Calculated properties

crystal	space group	method	result
Y2GaN3	I4/mmm	PET-OMat-S (machine-learned potential)	unit cell volume 162.5 Å³; number of atoms in the cell 12; volume per atom 13.54 Å³
Ta2Nb3VN6	P3	DFT-LDA	unit cell volume 128.6 Å³; number of atoms in the cell 12
Zr2NbN3	P-3m1	DFT (PBE)	unit cell volume (Z = 1) 69.93 Å³
CsNaCl2	R-3m	DFT (PBE)	unit cell volume (hexagonal axes) 389.3 Å³; number of formula units Z 3